First-principles data

* Ge2O6V [C2/c]: r2SCAN+U shifted to the HSE06 gap static index of refraction (electronic only) 1.91, high-frequency dielectric constant 3.65, 589 nm refractive index 1.97, long-wavelength birefringence 0.093, birefringence at 589 nm 0.099, Abbe number (νd) 14
* MgP2Rb2Zn [Ibam]: r2SCAN+rVV10 shifted to the HSE06 gap static index of refraction (electronic only) 2.55, high-frequency dielectric constant 6.52, 589 nm refractive index 2.85, long-wavelength birefringence 0.127, birefringence at 589 nm 0.218, direct absorption onset at α = 1 μm⁻¹ 2.33 eV